Simulation summary

formula; system; method; share of the heat-carrying phonons' scattering that is by four-phonon collisions at 900 K by the Boltzmann equation in r2SCAN+U [%]
quadruple perovskite Cr4Cu3O12Y; temperature: 900; r²SCAN+U; 15.4